Simulation summary

## Sc5Al2Bi [I4/mcm]
DFT-r2SCAN results
magnetic moment per formula unit: 0.00 μB

## Mn2RuGe [Ama2, no. 40]
DFT-PBEsol results
remark: doubtful; another spin order may be lower
net magnetic moment: 2.04 μB/formula unit

## Nb2Sb3S4 [Pm, no. 6]
r2SCAN+D4 results
net moment per formula unit: 0.00 μB

## Fe3AlH [Pm-3m, no. 221]
DFT-PBE results
total magnetic moment per formula unit: 6.10 μB

## CsGdCdSe3 [Cmcm, no. 63]
vdW-DF2 results
remark: in its own antiferromagnetic order
net magnetic moment: 0.00 μB per formula unit

## Hf2VSSe5 [P3m1, no. 156]
rev-vdW-DF2 results
remark: another spin order may be lower
net moment per formula unit: 1.09 μB

## Mg2VNi3Sb3 [Imm2]
DFT-r2SCAN results
total magnetic moment: 0.00 μB/formula unit

## CsCdSb [I41md]
r2SCAN+rVV10 results
net magnetic moment: 0.00 μB per formula unit

## Ni21In2P6 [Fm-3m, no. 225]
DFT-r2SCAN results
total magnetic moment: 0.00 μB/formula unit

## K3Lu(BO3)2 [Pnma, no. 62]
DFT-r2SCAN results
total magnetic moment: 0.00 μB per formula unit

## LiAsSe2 [R-3m]
r2SCAN+rVV10 results
magnetic moment: 0.00 μB per formula unit

## Sc3PbB [Pm-3m]
r2SCAN+rVV10 results
magnetic moment per formula unit: 0.00 μB

## cubic perovskite YRh3B
r2SCAN+rVV10 results
remark: the magnetic order is undecided
net moment per formula unit: 0.5 μB

## TiCr4B10 [P-6m2, no. 187]
DFT-r2SCAN results
net moment: 0.00 μB/formula unit

## Hf4N5 [R-3m, no. 166]
DFT-r2SCAN results
magnetic moment per formula unit: 0.00 μB

## Pt2FeAl [P4/mmm, no. 123]
DFT-r2SCAN results
total magnetic moment per formula unit: 0.00 μB

## La2NiVO6 [R-3, no. 148]
MVS results
magnetic moment: 0.99 μB/formula unit

## PtTi2Te4 [P21/m, no. 11]
r2SCAN+rVV10 results
remark: the magnetic order is undecided
net moment: 1.94 μB/formula unit

## Ti2GaB2 [P-6m2]
DFT-PBEsol results
net magnetic moment: 0.00 μB per formula unit

## V7Fe14Ga3Ge4 [Immm, no. 71]
DFT-r2SCAN results
net moment per formula unit: 0.00 μB

## CoNi3F4Br4 [Cm]
DFT-HSE06 results
remark: not the ground state
total magnetic moment: 9.0 μB per formula unit

## RhCu5 [P2/m, no. 10]
optB88-vdW+SOC results
net magnetic moment: 0.10 μB per formula unit

## In5AlI8 [F-43m]
r2SCAN+rVV10 results
total spin moment: 0.00 μB per formula unit

## Cs2CuI8 [P-1, no. 2]
r2SCAN+rVV10 results
net magnetic moment: 0.00 μB/formula unit